Ta₂MoZnGa in Pmc2₁, #26; PBEsol; unit-cell volume 156.4 Å³; number of formula units Z 2
Hf₃ZrO₈ in Amm2, #38; PET-OMAD-S+D3(BJ) (machine-learned potential); unit-cell volume 257.0 Å³; number of formula units Z 2